Calculated properties

r2SCAN meta-GGA run on Ca₂ThHf₆O₁₆ (space group R3̄) finished: magnetic moment = 0.00 μB/formula unit
r2SCAN+rVV10 run on Na4Y3NpSe8 (space group R-3m) finished: magnetic moment = 0.00 μB/formula unit